First-principles data

Calculations on AlScGe (Cmcm, no. 63) with DFT-r2SCAN yield a unit-cell volume of 214.6 Å³ and a number of formula units Z of 4.
With DFT-PBEsol, we obtain for ZrHf3O8 (Amm2, no. 38) a volume of the conventional unit cell of 260.8 Å³ and a number of formula units Z of 2.
With DFT-r2SCAN, we obtain for Ag2FeCuSb2O8 (P-4) a unit-cell volume (14 atoms) of 208.3 Å³ and a volume per atom of 14.88 Å³.
Calculations on ScBr2I (C2/m, no. 12) with MACE-MPA-0+D3(BJ) (machine-learned potential) yield a unit cell volume (Z = 4) of 531.2 Å³.
With vdW-DF2, we obtain for ZrTe2S6 (C2/m, no. 12) a unit cell volume of 487.8 Å³, a number of formula units Z of 2 and a volume per atom of 27.10 Å³.
With DFT-r2SCAN, we obtain for V10KS4 (P4/mmm, no. 123) a unit-cell volume of 245.1 Å³, a number of atoms in the cell of 15 and a volume per atom of 16.34 Å³.
With DFT-PBEsol, we obtain for Au2Sr2PAs (P-6m2, no. 187) a unit cell volume of 139.9 Å³, a number of atoms in the cell of 6 and a volume per atom of 23.32 Å³.
Calculations on Ag4Sr4Te3SBr4 (I4mm, no. 107) with DFT-HSE06 yield a unit cell volume (Z = 2) of 893.2 Å³.
Calculations on Mo4C3 (R-3m) with DFT-HSE06 yield a conventional cell volume (hexagonal axes) of 235.3 Å³, a number of formula units Z of 3 and a volume per atom of 11.20 Å³.
With DFT-r2SCAN, we obtain for Sn4InAg3Ba2 (C2, no. 5) a volume of the conventional unit cell of 559.4 Å³ and a number of atoms in the cell of 20.
With DFT-PBEsol, we obtain for TiWMoHfO8 (Pm, no. 6) a cell volume (12 atoms) of 135.9 Å³.
With MACE-MPA-0 (machine-learned potential), we obtain for CoIr3 (I4/mmm, no. 139) a cell volume of 109.3 Å³, a number of atoms in the cell of 8 and a volume per atom of 13.67 Å³.